First-principles data

compound, symmetry, functional, result
Sc2OCl3, "C2/m, monoclinic", r²SCAN with spin–orbit coupling, spin-splitting energy ΔE (VB) 0.00 meV; spin-splitting parameter α of the valence band 0.00 eV Å; conduction-electron spin splitting 0.00 meV; CB spin-splitting coefficient α 0.00 eV Å
Cs4SrU3O12, "Im-3m, cubic", r²SCAN with spin–orbit coupling, spin-splitting energy ΔE (VB) 0.00 meV; spin-splitting parameter α of the valence band 0.00 eV Å; conduction-electron spin splitting 0.00 meV; CB spin-splitting coefficient α 0.00 eV Å
AuGaTe, P21/c, r²SCAN with spin–orbit coupling, spin-splitting energy ΔE (VB) 0.00 meV; spin-splitting parameter α of the valence band 0.00 eV Å; conduction-electron spin splitting 0.00 meV; CB spin-splitting coefficient α 0.00 eV Å
CaLa2O4, Pnma, r²SCAN with spin–orbit coupling, spin-splitting energy ΔE (VB) 0.00 meV; spin-splitting parameter α of the valence band 0.00 eV Å; conduction-electron spin splitting 0.00 meV; CB spin-splitting coefficient α 0.00 eV Å
K2ZnGe2O6, "C2221, orthorhombic", r²SCAN with spin–orbit coupling, spin-splitting energy ΔE (VB) 0.00 meV; conduction-electron spin splitting 0.00 meV